DFT results

- Sr₂In₅Sn [I4mm, #107]: DFT (r2SCAN) hyperbolic window width 0.00 eV, average interband ε₂ between 800 and 2500 nm 39